First-principles data

RuTi3 (Fm-3m) was studied in r²SCAN, where its bulk modulus equals 157 GPa.

N2H8K10NaZn6RhF28 (P1) was studied in r2SCAN+rVV10, where its bulk modulus equals 57 GPa.

Within r2SCAN+U, Co2Sr3O5Cl2 (Imm2) is found to have a bulk modulus of 71 GPa.

ZnMgO2 (R-3m) was studied in r²SCAN, where its bulk modulus equals 179 GPa.